Computed values

CaY2Al2 (P4/mbm) was studied in r2SCAN meta-GGA, where its energy above the ground-state hull equals 55 meV atom⁻¹, its energy of cohesion equals 3.83 eV per atom, its D(EF) equals 0.60 per eV per atom, its Sommerfeld constant without mass enhancement equals 7.15 mJ/(mol K²) and its mass density equals 3.33 g cm⁻³.
NiIr2 (P-3m1, trigonal) was studied in DFT (PBEsol), where its lowest ω_opt(Γ) (< 0 if imaginary) equals 99.05 1/cm, its average linear thermal expansion coefficient at 300 K equals 7.090 10⁻⁶/K, its α⊥c(300 K) equals 6.876 10⁻⁶/K, its linear thermal expansion coefficient parallel to the c axis at 300 K equals 7.517 10⁻⁶/K, its macroscopic Grüneisen parameter at 300 K equals 2.263 and its heat capacity Cp at 300 K equals 74.67 J/(mol K).
RuPd3Ni2 (P2/m, monoclinic) was studied in PBEsol+DMFT, where its Sommerfeld constant equals 37.104 mJ/(mol K²).
Within PET-MAD, harmonic, at constant volume, on a structure that the potential relaxed and DFT didn't, Rh2OS2 (Pbcn) is found to have a harmonic heat capacity at 298 K by a learned potential of 103.0 J/(mol K).